When SrBeSiO4 [R3] is calculated with r²SCAN, the conventional cell volume (hexagonal axes, 21 atoms) is 263.8 Å³. When Y3CuSb3 [P3m1] is calculated with r²SCAN, the unit cell volume is 186.2 Å³ and the number of formula units Z is 1. We ran r2SCAN+rVV10 on Au2ZrBr6 [C2/m] and found that its unit cell volume is 539.1 Å³ and its number of formula units Z is 2. When LaNaO2 [R-3m] is calculated with SevenNet-l3i5 (machine-learned potential), the volume of the unit cell (hexagonal axes) is 243.7 Å³, the number of atoms in the cell is 12 and the volume per atom is 20.30 Å³. When Ba2SnBi2 [Cmc21] is calculated with HSE06, the unit cell volume is 808.5 Å³ and the number of atoms in the cell is 20. When SrIr4B4 [P42/n] is calculated with r²SCAN, the unit cell volume (18 atoms) is 234.4 Å³. We ran r²SCAN on Fr2RbBiF6 [P21/c] and found that its conventional cell volume (20 atoms) is 476.8 Å³ and its volume per atom is 23.84 Å³. We ran r2SCAN+rVV10 on Sc4Bi3Se [P4/mmm] and found that its unit cell volume (8 atoms) is 201.8 Å³. We ran r2SCAN+rVV10 on BaPbSnTeSe2 [Cm] and found that its unit cell volume is 388.3 Å³ and its number of formula units Z is 2. When calcium-intercalated graphite (CaC6) is calculated with r2SCAN+rVV10, the cell volume (hexagonal axes, 21 atoms) is 215.9 Å³. When L10 AuPd is calculated with EAM (force field) (remark: doubtful: it relaxed to a cell whose proportions differ from the given one's by over 8%), the volume of the conventional unit cell is 32.12 Å³ and the number of atoms in the cell is 2. When Al3P2As [P3m1] is calculated with LDA, the volume of the unit cell is 124.5 Å³ and the number of atoms in the cell is 6.